Calculated properties

When Fe9Ti3O16 (iron titanium oxide) (space group No. 1) is calculated with r²SCAN+U, the formation energy per atom is -2.10 eV/atom.